Calculated properties

Calculations on cubic thallium manganese trichloride with BEEF-vdW yield an elastic constant C33 of 47.9 GPa, an elastic constant C44 of 14.8 GPa and an elastic constant C66 of 14.8 GPa.
Calculations on Ta2Ti2WRu3 [P4/mmm, #123] (SL with (m, n) = (4, 4)) with hybrid DFT (HSE06) yield an elastic constant C33 of 442.1 GPa, an elastic constant C44 of 69.03 GPa, a Poisson's ratio (Hill average) of 0.341, a longitudinal speed of sound in a polycrystal of 5.337 km/s, a transverse speed of sound in a polycrystal of 2.624 km/s and an elastic Debye temperature of 353.1 K.
With rVV10, we obtain for TaSe2 [R-3m] an elastic constant C33 of 54.15 GPa, an elastic constant C44 of 6.39 GPa and a Poisson's ratio (Hill average) of 0.285.
With DFT (PBEsol), we obtain for SrCa2Au3 [P4/mmm, #123] an elastic constant C33 of 77.05 GPa, an elastic constant C44 of 25.63 GPa, a Drude plasma energy (mean over directions) of 5.789 eV, a Drude plasma energy (in the basal plane) of 5.994 eV, a Drude plasma energy (along c) of 5.356 eV and a resistivity times mean free path, ρλ (mean over directions) of 10.65 10⁻¹⁶ Ω m².
With DFT (PBEsol), we obtain for CaRu2GeAs [I4mm, #107] an elastic constant C33 of 166.3 GPa, an elastic constant C44 of 51.73 GPa, a Poisson's ratio (Hill average) of 0.281, a longitudinal speed of sound in a polycrystal of 5.251 km/s, a transverse speed of sound in a polycrystal of 2.897 km/s and an elastic Debye temperature of 369.2 K.
With r²SCAN+rVV10, we obtain for caesium tetrachlorocuprate [Pnma, #62] an elastic constant C33 of 30.5 GPa, an elastic constant C44 of 2.8 GPa and an elastic constant C66 of 4.8 GPa.
Calculations on Co2Ga2Ge [P-3m1] with hybrid DFT (HSE06) yield an elastic constant C33 of 310.5 GPa, an elastic constant C44 of 79.58 GPa, a Poisson's ratio (Hill average) of 0.295, a longitudinal speed of sound in a polycrystal of 5.755 km/s, a transverse speed of sound in a polycrystal of 3.104 km/s and an elastic Debye temperature of 437.0 K.
With DFT (PBEsol), we obtain for MgPt6Al [P4/mmm, #123] an elastic constant C33 of 322.5 GPa, an elastic constant C44 of 127.8 GPa, a Poisson's ratio (Hill average) of 0.314, a longitudinal speed of sound in a polycrystal of 4.587 km/s, a transverse speed of sound in a polycrystal of 2.387 km/s and an elastic Debye temperature of 324.3 K.